Computed values

BaRhCuZn [R3m]; DFT-r2SCAN; superconducting temperature at other mu star (0.10): 0.24 K; superconducting temperature at other mu star (0.16): 0.00 K